Calculated properties

[DFT-r2SCAN] Pd2Ag6Au (space group P42/mnm): imaginary part of the dielectric constant due to interband transitions at 0.5 eV = 25, imaginary part of the dielectric constant due to interband transitions at 0.75 eV = 7.8, imaginary part of the dielectric constant due to interband transitions at 1 eV = 4.7, imaginary part of the dielectric constant due to interband transitions at 1.25 eV = 4.2, imaginary part of the dielectric constant due to interband transitions at 1.5 eV = 6.6, imaginary part of the dielectric constant due to interband transitions at 2 eV = 9.5
[DFT-r2SCAN] Sr2In5Sn4 (space group C2/m): reflectivity (450 nm) = 67 %, reflectivity (550 nm) = 66 %, reflectivity (633 nm) = 66 %, reflectivity (650 nm) = 66 %